Calculated properties

trigonal MgZnO<sub>2</sub> (space group P3m1) by SevenNet-0 (machine-learned potential) => volume of the unit cell 49.24 Å³, number of atoms in the cell 4
monoclinic Ni<sub>4</sub>Pt<sub>5</sub> (space group C2/m) by r²SCAN+rVV10 => volume of the conventional unit cell 239.2 Å³, number of formula units Z 2
SnHg3S4 (space group I-42m) by SevenNet-0 (machine-learned potential) => unit cell volume 457.5 Å³, number of formula units Z 2
tetragonal La<sub>2</sub>ReO<sub>5</sub> (space group I4/m) by r²SCAN => unit cell volume (32 atoms) 482.6 Å³
rhombohedral Mn<sub>2</sub>Cl<sub>2</sub>BrI (space group R3m) by r²SCAN+rVV10 => volume of the conventional unit cell (hexagonal axes, 18 atoms) 472.2 Å³, volume per atom 26.23 Å³
monoclinic In<sub>2</sub>Se (space group C2/m) by PBEsol => conventional cell volume (12 atoms) 317.6 Å³, volume per atom 26.47 Å³
cubic Nb<sub>6</sub>IrSn (space group Pm-3) by r²SCAN+SOC => volume of the unit cell 142.4 Å³, number of formula units Z 1, volume per atom 17.80 Å³
CaIn2SiO6 (space group Cc) by PET-OMat-S (machine-learned potential) => unit cell volume 542.6 Å³, number of formula units Z 4